Simulation summary

KSc(SO4)2 [R3] by PBE0 → unit cell volume (hexagonal axes) 523.1 Å³, number of atoms in the cell 36
Ba2NiGe2O7 [P-421m] by PBEsol → volume of the conventional unit cell (24 atoms) 384.7 Å³